DFT-LDA gives C2N2O3 (space group No. 62) a theoretical smallest direct gap of 2.505 eV.

r²SCAN predicts that LaAu4GaAl8 (space group I4/mmm) has a reflectance (450 nm) of 46 %, a reflectance (550 nm) of 42 %, a reflectance (633 nm) of 42 % and a reflectance (650 nm) of 43 %.

r2SCAN + spin-orbit coupling gives Co3FeS4 (space group No. 215) a spin magnetisation of 0.24 T.

r2SCAN+rVV10 shifted to the HSE06 gap predicts that TiC5H5Cl3 (space group No. 11) has a refractive index at long wavelengths of 1.86, an electronic permittivity of 3.47, a refractive index at 589 nm of 1.92, a birefringence at long wavelengths of 0.016, a birefringence at 589 nm of 0.022 and a Abbe number of 18.

r²SCAN predicts that Ba6Mn5OS15 (space group C2221) has a mean Bader charge (Ba) of 1.52 e, a mean Bader charge (Mn) of 1.39 e, a mean Bader charge (O) of -1.13 e and a mean Bader charge (S) of -1.00 e.

r²SCAN predicts that BiCuZn (space group No. 216) has a volume of 20.1 Å³ per atom.

r2SCAN+rVV10 with HSE06 band edges predicts that Fm-3m Ca(111) on Fm-3m CeO2(111) (remark: this method failed a lab check: a barrier's change between two metals on one substrate) has an electron barrier of 0.657 eV and a hole barrier of 2.82 eV.

r²SCAN predicts that ZrGe2 (space group Cmcm) has a reflectance (450 nm) of 54 %, a reflectance (550 nm) of 55 %, a reflectance (633 nm) of 57 % and a reflectance (650 nm) of 57 %.

r2SCAN with HSE06 band edges predicts that chlorine incorporated on the oxygen sublattice (ClO) in minrecordite C2CaO6Zn has a unpaired electrons (charge +1) of 0.00, a unpaired electrons (charge 0) of 1 and a unpaired electrons (charge -1) of 0.00.

r2SCAN+D3(BJ) gives phosphorus incorporated on the oxygen sublattice (PO) in AlNbO6Sr2 (space group No. 225) (1 in 24) a net spin moment of the cell of 1 μB and a largest spin moment on one atom of 0.351 μB.

DFT-LDA predicts that Ag5F8In (space group No. 12) (remark: doubtful: it includes the strain energy of another functional's geometry) has a formation energy of -1.38 eV per atom.

r²SCAN predicts that Bi2CaO8Sn (space group No. 65) (at 300 K) has a median free path (heat carriers) of 54 nm, a median speed (heat carriers) of 3.0 km/s and a median lifetime (heat carriers) of 17 ps.

r2SCAN shifted to the HSE06 gap predicts that CrMg2N4Sr (space group No. 31) has a refractive index at long wavelengths of 2.41, an electronic permittivity of 5.81, a refractive index at 589 nm of 2.61, a birefringence at long wavelengths of 0.021, a birefringence at 589 nm of 0.024 and a Abbe number of 7.6.

HSE predicts that carbon incorporated on the germanium sublattice (CGe) in thortveitite-type Ge2O7Sc2 (1 in 6) has a theoretical widest gap near the Fermi level of 5.932 eV and a theoretical gap between filled and empty levels of 5.932 eV.

r²SCAN predicts that Au4Ca3In2Zn2 (space group No. 164) has a colour CIELAB (L*) of 81, a colour CIELAB (a*) of 4, a colour CIELAB (b*) of -1 and a colour CIELAB (C*) of 4.

DD-RSH-CAM predicts that hydrogen in an interstitial position (H_i) in AsNa3S3 (space group No. 198) has a transition level above valence band (+1/0) of 2.30 eV, a transition level below conduction band (+1/0) of 2.04 eV, a transition level above valence band (0/-1) of 2.57 eV and a transition level below conduction band (0/-1) of 1.78 eV.

r²SCAN predicts that Au2LaMgZn (space group No. 119) has a field gradient Vzz (La) of 6.70 ×10²¹ V/m², a field gradient's asymmetry (La) of 0.00, a quadrupole coupling size (La) of 33.4 MHz, a highest NQR line (La) of 7.15 MHz, a field gradient Vzz (Mg) of -0.95 ×10²¹ V/m² and a field gradient's asymmetry (Mg) of 0.00.

r²SCAN predicts that GaRhSr (100) (space group No. 129) (8.7 Å film) has a surface energy of 1.01 J/m².

dielectric-dependent PBE0 predicts that amorphous Zr0.9Al0.1O1.95 on 4H-SiC (remark: a learned potential made the glass) has a theoretical insulator gap of 5.645 eV.

r²SCAN predicts that elpasolite F6GdNaRb2 has a bulk over shear modulus of 1.87, a longitudinal sound speed of 3.95 km/s, a transverse sound speed of 2.21 km/s, a mean sound speed of 2.46 km/s, a Debye temperature of 281 K and a minimum lattice thermal conductivity of 0.69 W/(m K).

r2SCAN shifted to the HSE06 gap predicts that H3PtSr (space group No. 15) has a theoretical onset above band gap of 0.31 eV, an onset of direct absorption at 10 per μm of 2.77 eV, a direct absorption at 589 nm of 0.00 per μm and an efficiency of an ideal solar cell 0.5 μm thick by direct absorption of 11.6 %.

the study of adsorption in HSE06 (starting from r2SCAN's structures) gives the (001) surface of Ba4Pd2HfO8 (space group I-4m2) an adsorption energy of CO by HSE06 of -0.69 eV.

r²SCAN predicts that AuCaSi3 (110) (space group No. 107) has a surface energy of 0.81 J/m².

r²SCAN gives Ba3Sn2Zn2 (space group No. 12) a states at the Fermi level of 0.50 per eV per atom.